First-principles data

compound  symmetry  theory  result
YPd3P2  #12  r2SCAN meta-GGA  mean Bader atomic volume of yttrium 14.9 Å^3; mean Bader atomic volume of palladium 16.7 Å^3; mean Bader atomic volume of phosphorus 16.8 Å^3
VIrGe  #187  r2SCAN meta-GGA  mean Bader atomic volume of vanadium 10.1 Å^3; mean Bader atomic volume of iridium 19.1 Å^3; mean Bader atomic volume of germanium 14.1 Å^3
perite (PbBiO2Cl)  -  r2SCAN meta-GGA  mean Bader atomic volume of lead 22.1 Å^3; mean Bader atomic volume of bismuth 20.5 Å^3; mean Bader atomic volume of oxygen 13.4 Å^3; mean Bader atomic volume of chlorine 29.4 Å^3
CaNiAuSi2  I-4m2  r2SCAN meta-GGA  mean Bader atomic volume of calcium 13.0 Å^3; mean Bader atomic volume of nickel 14.9 Å^3; mean Bader atomic volume of gold 23.4 Å^3; mean Bader atomic volume of silicon 16.8 Å^3
UFe4Al8  I4/mmm  r2SCAN meta-GGA  mean Bader atomic volume of uranium 21.3 Å^3; mean Bader atomic volume of iron 19.0 Å^3; mean Bader atomic volume of aluminum 11.8 Å^3
Ni(IO3)2·4H2O  P21/c  r²SCAN+rVV10  mean Bader atomic volume of nickel 8.8 Å^3; mean Bader atomic volume of hydrogen 1.6 Å^3; mean Bader atomic volume of iodine 17.5 Å^3; mean Bader atomic volume of oxygen 15.7 Å^3
RbPbO2  P-1  r2SCAN meta-GGA  mean Bader atomic volume of rubidium 24.9 Å^3; mean Bader atomic volume of lead 21.8 Å^3; mean Bader atomic volume of oxygen 16.0 Å^3
RbBrF6 (rubidium hexafluorobromate)  #148  r2SCAN meta-GGA  mean Bader atomic volume of rubidium 25.5 Å^3; mean Bader atomic volume of bromine 9.1 Å^3; mean Bader atomic volume of fluorine 15.5 Å^3